r²SCAN predicts that TiTa3Nb4 [P4/mmm] has a unit cell volume (Z = 1) of 143.8 Å³. HSE predicts that La3GaTe2 [C2/m] has a unit cell volume (Z = 4) of 798.7 Å³. r²SCAN gives PdZrSc₄ [P4/mmm, no. 123] a unit cell volume of 132.9 Å³ and a number of formula units Z of 1. MACE-MPA-0 (machine-learned potential) gives HgCd₃SeSTe₂ [P3m1, no. 156] a unit cell volume (8 atoms) of 260.4 Å³. GGA-PBE predicts that tetragonal PbTiO3 [P4mm] has a unit cell volume of 70.17 Å³ and a number of formula units Z of 1. GGA-PBEsol predicts that AlCuCa [P4/nmm, no. 129] has a unit cell volume (6 atoms) of 121.2 Å³. r²SCAN gives BiAuAs [P2₁3, no. 198] a unit cell volume (Z = 4) of 288.6 Å³. r²SCAN predicts that RuTlO₃ [R-3, no. 148] has a unit cell volume (hexagonal axes, 30 atoms) of 503.1 Å³. r²SCAN+rVV10 predicts that AgRbCl₄ [I4/mcm, no. 140] has a unit cell volume of 721.2 Å³ and a number of atoms in the cell of 24. r²SCAN predicts that Ni₄Y₃ [Cmcm, no. 63] has a unit cell volume (28 atoms) of 507.9 Å³. r²SCAN gives WO₃ [Pnma, no. 62] a unit cell volume of 207.0 Å³ and a number of atoms in the cell of 16. r²SCAN predicts that ZrSc₃N₄ [Cmmm, no. 65] has a unit cell volume (16 atoms) of 184.5 Å³ and a volume per atom of 11.53 Å³. r²SCAN+rVV10 gives TcMoBr₇ [P-1, no. 2] a unit cell volume (Z = 8) of 2068 Å³. r²SCAN gives Bi₃Cu₄Sr₄Sb [Imm2, no. 44] a unit cell volume of 654.7 Å³ and a number of formula units Z of 2. r²SCAN+D3(BJ) gives C17Fe5PdO16 [P-1] a unit cell volume (78 atoms) of 1118 Å³. HSE gives BiAgOSe [P4/nmm, no. 129] a unit cell volume of 151.7 Å³, a number of atoms in the cell of 8 and a volume per atom of 18.96 Å³. PET-OMat-S+D3(BJ) (machine-learned potential) predicts that Al2PbBr6 [R3] has a unit cell volume (hexagonal axes, 27 atoms) of 898.6 Å³. r²SCAN+U gives Sr2CoMoO6 [C2/m] a unit cell volume (20 atoms) of 247.8 Å³. GGA-PBE predicts that BiAuCs₂I₆ [P4/mmm, no. 123] has a unit cell volume (10 atoms) of 464.5 Å³. PBE+U predicts that layered LiCoO2 [R-3m] has a unit cell volume (hexagonal axes) of 99.18 Å³ and a number of formula units Z of 3. HSE predicts that Ga₂B₂NAs₃ [Amm2, no. 38] has a unit cell volume of 246.6 Å³, a number of formula units Z of 2 and a volume per atom of 15.41 Å³. r²SCAN+rVV10 gives W₃Eu₂O₁₂ [C2/c, no. 15] a unit cell volume (68 atoms) of 930.9 Å³ and a volume per atom of 13.69 Å³. r²SCAN predicts that AlLiO₂ [I4₁/amd, no. 141] has a unit cell volume (Z = 4) of 124.2 Å³. GGA-PBEsol predicts that B2 CuY has a unit cell volume of 40.13 Å³ and a number of atoms in the cell of 2. rev-vdW-DF2 gives defect chalcopyrite Ga₂HgS₄ a unit cell volume (14 atoms) of 318.2 Å³. r²SCAN+rVV10 gives SnP [Cm, no. 8] a unit cell volume of 212.9 Å³, a number of atoms in the cell of 8 and a volume per atom of 26.61 Å³. r²SCAN predicts that RbRuF6 [R-3m] has a unit cell volume (hexagonal axes, Z = 3) of 384.7 Å³. r²SCAN gives GaAlMgO₄ [Imma, no. 74] a unit cell volume of 277.5 Å³, a number of atoms in the cell of 28 and a volume per atom of 9.910 Å³. GGA-PBE gives PbCaNa₂O₄ [P2/c, no. 13] a unit cell volume (16 atoms) of 223.7 Å³. GGA-PBEsol gives ZrTaSi2 [P21/m] a unit cell volume of 128.3 Å³, a number of formula units Z of 2 and a volume per atom of 16.04 Å³. GGA-PBEsol gives SnIn₇Pt₄Rh₂ [Pm, no. 6] a unit cell volume of 287.0 Å³ and a number of formula units Z of 1. MACE-MPA-0+D3(BJ) (machine-learned potential) predicts that BeCN2 [I-42d] has a unit cell volume (Z = 8) of 305.5 Å³.